Computed values

kesterite-type Cu2ZnGeTe4, negative charge carriers (e⁻)
functional: r²SCAN+SOC
remark: The undoped crystal's own electrons and holes change the coefficient by 10 μV/K or more up to 10¹⁹ per cm³ at 300 K, up to 10²⁰ at 600 K and up to 10²⁰ at 900 K, and the second set's often at heavier doping and lower temperature too. Those values hang on the overlap, and on giving electrons and holes the same relaxation time. r2SCAN can close a real gap. HSE06 gives these bands a gap of 0.37 eV
highest power factor over relaxation time (with a coefficient of at least 100 microvolt per K, 900 K): 20 ×10¹⁰ W/(m K² s)

Cu2ZnSnSe3S (Cm), negative charge carriers (e⁻)
functional: r²SCAN+SOC
remark: The undoped crystal's own electrons and holes change the coefficient by 10 μV/K or more up to 10¹⁸ per cm³ at 300 K, up to 10¹⁹ at 600 K and up to 10¹⁹ at 900 K, and the second set's often at heavier doping and lower temperature too. Those values hang on the gap, and on giving electrons and holes the same relaxation time. r2SCAN usually makes a gap too narrow. HSE06 gives these bands a gap of 0.68 eV
highest power factor over relaxation time (300 K): 3.8 ×10¹⁰ W/(m K² s)
highest power factor over relaxation time (600 K): 12 ×10¹⁰ W/(m K² s)
highest power factor over relaxation time (900 K): 23 ×10¹⁰ W/(m K² s)

Cs2CeCl6 (P-3m1), holes
functional: r²SCAN+SOC
highest power factor over relaxation time (300 K): 11 ×10¹⁰ W/(m K² s)
highest power factor over relaxation time (600 K): 15 ×10¹⁰ W/(m K² s)
highest power factor over relaxation time (900 K): 17 ×10¹⁰ W/(m K² s)

BiScSe3 (P21/m), electrons
functional: HSE06+SOC
highest power factor over relaxation time (300 K): 4.0 ×10¹⁰ W/(m K² s)
highest power factor over relaxation time (600 K): 10 ×10¹⁰ W/(m K² s)
highest power factor over relaxation time (900 K): 16 ×10¹⁰ W/(m K² s)

alpha-boron (R-3m), p-type transport
functional: HSE06+SOC
highest power factor over relaxation time (300 K): 4.6 ×10¹⁰ W/(m K² s)
highest power factor over relaxation time (600 K): 15 ×10¹⁰ W/(m K² s)
highest power factor over relaxation time (900 K): 30 ×10¹⁰ W/(m K² s)

Ag4HgGe2S7 (Cc), p-type transport
functional: HSE06+SOC
highest power factor over relaxation time (300 K): 7.0 ×10¹⁰ W/(m K² s)
highest power factor over relaxation time (600 K): 9.7 ×10¹⁰ W/(m K² s)
highest power factor over relaxation time (900 K): 10 ×10¹⁰ W/(m K² s)

potassium hexanitroruthenate(II) (R-3), negative charge carriers (e⁻)
functional: HSE06+SOC
remark: The electrons are so heavy that they may hop rather than move in bands, which the calculation assumes
highest power factor over relaxation time (300 K): 6.3 ×10¹⁰ W/(m K² s)
highest power factor over relaxation time (600 K): 6.3 ×10¹⁰ W/(m K² s)
highest power factor over relaxation time (900 K): 5.0 ×10¹⁰ W/(m K² s)

CsCl-type CsAu (Pm-3m), electrons
functional: r²SCAN+SOC
highest power factor over relaxation time (300 K): 7.6 ×10¹⁰ W/(m K² s)
highest power factor over relaxation time (600 K): 23 ×10¹⁰ W/(m K² s)
highest power factor over relaxation time (900 K): 44 ×10¹⁰ W/(m K² s)